First-principles data

BaHo2PdO5 in P4/mbm, (110) surface plane, top layer half a plane of Ba2O2, then Ho; r2SCAN (remark: 4f levels left out); filled surface-state level above E_v 0.22 eV; unoccupied surface-state depth (E_c − E_ss) 0.16 eV; azimuthally averaged tensile surface stress 1.3 N/m
farringtonite-type MgCo2(PO4)2, (010) surface plane, top layer half a plane of Mg, then O; r2SCAN+U; filled surface-state level above E_v 0.25 eV; unoccupied surface-state depth (E_c − E_ss) 0.32 eV; azimuthally averaged tensile surface stress 0.3 N/m
BaNi(SO4)2 in C2/m, (100) surface, ending in O over O; r2SCAN+U; filled surface-state level above E_v 0.30 eV; unoccupied surface-state depth (E_c − E_ss) 0.65 eV; azimuthally averaged tensile surface stress 0.8 N/m
Na2GeTeO6 in P-31c, (10-11) surface plane, top layer O, then Na; r2SCAN; filled surface-state level above E_v 1.35 eV; unoccupied surface-state depth (E_c − E_ss) 0.10 eV; azimuthally averaged tensile surface stress 0.0 N/m
Pd2OCl2 (palladium(II) oxide chloride) in I4_1/amd, (101) surface plane, top layer half a plane of Pd, then Cl; r2SCAN; filled surface-state level above E_v 0.14 eV; unoccupied surface-state depth (E_c − E_ss) 0.78 eV; azimuthally averaged tensile surface stress 0.2 N/m
C6H12N2O6P2Zn2 in P21/c, (011) surface, ending in half a plane of C over ONH3; r2SCAN+rVV10; filled surface-state level above E_v 0.27 eV; unoccupied surface-state depth (E_c − E_ss) 2.02 eV; azimuthally averaged tensile surface stress -0.3 N/m
6H-perovskite Ba3BiRu2O9, (130) surface plane, top layer half a plane of O, then Ba3BiRu2O3; r2SCAN; filled surface-state level above E_v 0.51 eV; azimuthally averaged tensile surface stress -0.1 N/m
MgVF6 in P-1, (101) surface plane, top layer F, then 2 F; r2SCAN+U; filled surface-state level above E_v 0.27 eV; azimuthally averaged tensile surface stress 0.1 N/m
Ba2Si3O8 in P21/c, (100) surface, ending in O over Ba; r2SCAN; filled surface-state level above E_v 0.67 eV; unoccupied surface-state depth (E_c − E_ss) 0.15 eV; azimuthally averaged tensile surface stress 0.3 N/m
zircon lutetium vanadate, (110) surface plane, top layer 2 O, then LuV; r2SCAN; filled surface-state level above E_v 0.39 eV; azimuthally averaged tensile surface stress 1.9 N/m
SnGe3O8 in Immm, (010) surface plane, top layer 2 O, then SnGe3O4; r2SCAN; filled surface-state level above E_v 0.23 eV; azimuthally averaged tensile surface stress 1.1 N/m
CaV2O4 in P2_1/c, (001) surface plane, top layer Ca, then O; r2SCAN+U; filled surface-state level above E_v 0.32 eV; unoccupied surface-state depth (E_c − E_ss) 0.20 eV; azimuthally averaged tensile surface stress -1.0 N/m
SrSiO3 in P212121, (001) surface, ending in O over Sr; r2SCAN; filled surface-state level above E_v 0.43 eV; unoccupied surface-state depth (E_c − E_ss) 0.18 eV; azimuthally averaged tensile surface stress 0.7 N/m
SrCaLaBiO6 in Pc, (010) surface plane, top layer O, then O and SrO; r2SCAN; filled surface-state level above E_v 0.49 eV; unoccupied surface-state depth (E_c − E_ss) 0.70 eV; azimuthally averaged tensile surface stress 0.4 N/m
Mg3MnH7 in P6_3/mmc, (21-30) surface plane, top layer half a plane of H, then 2 H (out of Mg2H3), Mg2H (out of Mg2H3), half a plane of H and Mg2Mn2; r2SCAN; filled surface-state level above E_v 0.41 eV; azimuthally averaged tensile surface stress 0.6 N/m
Y2Bi2O7 in P2_1, (101) surface plane, top layer 3 O, then Bi, BiO2, BiO, YO2, BiO, Y, YO2 and YO3; r2SCAN; filled surface-state level above E_v 0.12 eV; unoccupied surface-state depth (E_c − E_ss) 0.65 eV; azimuthally averaged tensile surface stress 0.1 N/m